Within optB88-vdW, HfTiC₂ (P4/mmm) is found to have a unit cell volume of 45.82 Å³ and a number of formula units Z of 1.
Within PBEsol, RbMgAuS₂ (Cmme) is found to have a unit cell volume (Z = 4) of 498.8 Å³ and a volume per atom of 24.94 Å³.
V4NiZn (P4/mmm) was studied in r²SCAN, where its unit cell volume equals 76.57 Å³, its number of formula units Z equals 1 and its volume per atom equals 12.76 Å³.
Within MACE-MPA-0 (machine-learned potential), Hg2Zn2S3Se (Pm) is found to have a unit cell volume of 194.0 Å³, a number of formula units Z of 1 and a volume per atom of 24.25 Å³.
Within r²SCAN, Ba₈AgAu₅ (I-4) is found to have a unit cell volume (28 atoms) of 1042 Å³ and a volume per atom of 37.21 Å³.
Hf₄GaSnN₂ (P-6m2) was studied in r2SCAN+SOC, where its unit cell volume (Z = 1) equals 127.6 Å³.
PbSnSe₂ (P2₁/m) was studied in r2SCAN+rVV10, where its unit cell volume (Z = 2) equals 220.1 Å³.
Within PET-OMat-S (machine-learned potential), LiAlSiGeO₆ (P2) is found to have a unit cell volume (10 atoms) of 142.3 Å³ and a volume per atom of 14.23 Å³.
scandium monogermanide (Pnma) was studied in SevenNet-l3i5 (machine-learned potential), where its unit cell volume equals 154.7 Å³, its number of formula units Z equals 4 and its volume per atom equals 19.34 Å³.
Within r2SCAN+rVV10, Na₂LiPS₄ (I-42m) is found to have a unit cell volume (Z = 2) of 309.8 Å³ and a volume per atom of 19.36 Å³.
Within r²SCAN, calcium zirconium borate (R-3) is found to have a unit cell volume (hexagonal axes, Z = 3) of 340.5 Å³.
Within HSE06, MgLuScIn (F-43m) is found to have a unit cell volume (Z = 4) of 378.7 Å³.
Within PBEsol, GeSb₂Se₄ (I-4m2) is found to have a unit cell volume (Z = 2) of 354.1 Å³.
RuNi6Cu (P4/mmm) was studied in HSE06, where its unit cell volume equals 91.72 Å³ and its number of formula units Z equals 1.
Within PBEsol, Ti₃VMn₄ (P4/mmm) is found to have a unit cell volume (Z = 1) of 98.83 Å³.
Within r2SCAN+rVV10, BaPtSb₂ (Cmcm) is found to have a unit cell volume of 445.3 Å³ and a number of atoms in the cell of 16.
Hg3SeTe2 (I-4m2) was studied in PET-OMAD-S (machine-learned potential), where its unit cell volume (Z = 2) equals 391.9 Å³ and its volume per atom equals 32.66 Å³.
Within optB88-vdW, AgTaO3 (R3c) is found to have a unit cell volume (hexagonal axes, Z = 6) of 369.6 Å³ and a volume per atom of 12.32 Å³.
CdBeSeTe (Pmm2) was studied in PET-OMAD-S (machine-learned potential), where its unit cell volume (Z = 1) equals 99.10 Å³.
Within r²SCAN, ZnTe₂O₅ (Pbcn) is found to have a unit cell volume (32 atoms) of 468.8 Å³.
Ti₂CoGa₃ (P4/mmm) was studied in HSE06, where its unit cell volume (Z = 1) equals 87.20 Å³.
Within r²SCAN, RhPtAl₂ (P4/mmm) is found to have a unit cell volume (4 atoms) of 55.18 Å³.
Nb₂AuC (Cmcm) was studied in r²SCAN, where its unit cell volume equals 234.9 Å³, its number of atoms in the cell equals 16 and its volume per atom equals 14.68 Å³.
Within PBEsol, PtRuAl2 (Fm-3m) is found to have a unit cell volume of 215.7 Å³, a number of atoms in the cell of 16 and a volume per atom of 13.48 Å³.